[r²SCAN+rVV10] Mg2GeS4 [Imma]: unit cell volume (Z = 4) = 559.7 Å³, volume per atom = 19.99 Å³
[PBEsol] ZrTiGe2 [Pmmn]: unit cell volume = 137.4 Å³, number of atoms in the cell = 8
[OFR2] Cs2BaH4 [I4/mmm]: unit cell volume (Z = 2) = 400.8 Å³
[r²SCAN+U] Rb₂FeCl₅ [P4/mmm]: unit cell volume (8 atoms) = 246.2 Å³, volume per atom = 30.77 Å³
[r²SCAN] Mg₆RhSb₂ [P6̄2m]: unit cell volume = 195.2 Å³, number of atoms in the cell = 9
[MS-B86bl] VCo [Pm3̄m]: unit cell volume = 24.13 Å³, number of atoms in the cell = 2
[r²SCAN+U] monoclinic ferric arsenate: unit cell volume = 301.0 Å³, number of atoms in the cell = 24
[r²SCAN] hafnium germanate (HfGeO₄) [P4/nbm]: unit cell volume (12 atoms) = 121.3 Å³
[r²SCAN+rVV10] NaCSO₃Cl₃·H₂O [P2₁/c]: unit cell volume = 717.6 Å³, number of formula units Z = 4, volume per atom = 14.95 Å³
[PBEsol] In₂Ga₂As₃P [C2]: unit cell volume = 392.8 Å³, number of formula units Z = 2
[r²SCAN] TiTa₂NbC₄ [I4̄m2]: unit cell volume = 174.7 Å³, number of formula units Z = 2, volume per atom = 10.92 Å³
[PBEsol] Zr₃C₂ [R3m]: unit cell volume (hexagonal axes, Z = 3) = 230.0 Å³, volume per atom = 15.33 Å³
[PBE] WMoRuCo [Pmmm]: unit cell volume = 55.89 Å³, number of formula units Z = 1, volume per atom = 13.97 Å³
[r²SCAN] Au₂HgSnTeSe₃ [Cm]: unit cell volume (16 atoms) = 463.5 Å³, volume per atom = 28.97 Å³
[PBEsol] ZrSiS₄ [I4₁/amd]: unit cell volume (Z = 4) = 498.7 Å³
[PBEsol] CrPt4 [I4/m] (remark: not the ground state): unit cell volume = 143.7 Å³, number of formula units Z = 2
[r²SCAN] FeVF₆ [R3̄]: unit cell volume (hexagonal axes) = 301.7 Å³, number of atoms in the cell = 24
[PBEsol] AgAl4 [I4/mmm]: unit cell volume (10 atoms) = 161.9 Å³, volume per atom = 16.19 Å³
[r²SCAN] GdPaPt₂ [P2₁/m]: unit cell volume = 179.8 Å³, number of formula units Z = 2, volume per atom = 22.47 Å³
[PET-MAD-S 1.6 (machine-learned potential)] SrRh₂Zn [R3̄m]: unit cell volume (hexagonal axes) = 262.6 Å³, number of atoms in the cell = 12, volume per atom = 21.89 Å³
[r²SCAN] Ta₃Nb₂B₆ [Cmmm]: unit cell volume (22 atoms) = 235.4 Å³, volume per atom = 10.70 Å³
[HSE06+D3] C₆H₆O₄ [P2₁]: unit cell volume = 303.8 Å³, number of formula units Z = 2, volume per atom = 9.494 Å³
[r²SCAN+rVV10] thallium titanyl phosphate (TlTiO(PO₄)) [Pna2₁]: unit cell volume (Z = 8) = 877.4 Å³
[r²SCAN] NaBiCd₂O₄ [I4̄m2]: unit cell volume (Z = 2) = 217.3 Å³, volume per atom = 13.58 Å³
[vdW-DF-cx] CaAgBi₂ [P4/nmm]: unit cell volume (8 atoms) = 210.0 Å³, volume per atom = 26.25 Å³
[LDA] CrPd3 [Pm-3m]: unit cell volume (4 atoms) = 54.58 Å³, volume per atom = 13.64 Å³
[PBEsol] ZnGeTe₃ [Pm]: unit cell volume (20 atoms) = 550.5 Å³
[PBE] CsAg [Pm3̄m]: unit cell volume (2 atoms) = 93.06 Å³
[HISS] SrAg₄P₂ [R3̄m]: unit cell volume (hexagonal axes) = 418.4 Å³, number of formula units Z = 3, volume per atom = 19.92 Å³
[r²SCAN] BaAg₂SiS₃Se [Cm]: unit cell volume = 381.9 Å³, number of atoms in the cell = 16, volume per atom = 23.87 Å³
[MACE-MPA-0 (machine-learned potential)] PbHg2Te3 [P-3m1]: unit cell volume (6 atoms) = 187.1 Å³
[PBEsol] Hg₂Mg₆S₇Se [P3m1]: unit cell volume = 378.8 Å³, number of atoms in the cell = 16, volume per atom = 23.68 Å³